{"compound": "B-terminated Mo2B (001) covered by Pd (111)", "method": "r2SCAN+rVV10", "work of separation [J/m²]": 4.39, "work of adhesion (at most twice the metal's surface energy) [J/m²]": 3.78, "contact angle [degrees]": 0, "spacing [Å]": 1.56}
{"compound": "rutile-type tungsten dioxide", "system": "+1% biaxial strain parallel to (100), zero out-of-plane strain", "method": "HSEsol+SOC", "density of states within about 0.2 eV of the Fermi level [states/eV per atom]": 0.171}